r2SCAN+U predicts that MgInCrO4 [P4122] has a volume of the conventional unit cell of 317.0 Å³ and a number of formula units Z of 4.